Simulation summary

Compound  Symmetry  Theory  Refractive index at 589 nm including excitonic effects  measured
ilmenite-type ZnSiO3  R-3  HSE06+BSE  1.877  ZnSiO3 (amorphous): refractive index 1.65 (at 589 nm)